PBEsol gives PbTi3 (space group P63/mmc) a volume of the conventional unit cell (Z = 2) of 143.2 Å³.
r2SCAN predicts that Al2Ru3CoNb4 (space group C2) has a volume of the conventional unit cell of 316.9 Å³ and a number of atoms in the cell of 20.